Calculated properties

r2SCAN predicts that AgCrTiS4 (space group I212121) has a unit cell volume (Z = 4) of 538.4 Å³. rigid-ion Morse (force field) gives Ruddlesden-Popper Ba2ZrO4 (space group I4/mmm) a unit cell volume of 238.5 Å³, a number of atoms in the cell of 14 and a volume per atom of 17.04 Å³. BLYP gives c-TiS₂ a unit cell volume of 1023 Å³ and a number of formula units Z of 16. r2SCAN predicts that Rb₂TaNbO₆ (space group I4mm) has a unit cell volume of 272.2 Å³, a number of formula units Z of 2 and a volume per atom of 13.61 Å³. r2SCAN gives Mn₅Cd₂Si (space group I4/mmm) a unit cell volume (16 atoms) of 249.0 Å³. PBEsol gives cubic NaTaO₃ a unit cell volume (Z = 1) of 61.41 Å³. PBEsol gives Si5C3 (space group P-43m) a unit cell volume (8 atoms) of 99.85 Å³. PET-OMat-S+D3(BJ) (machine-learned potential) predicts that HfSnS₄ (space group P2/m) has a unit cell volume (6 atoms) of 133.0 Å³.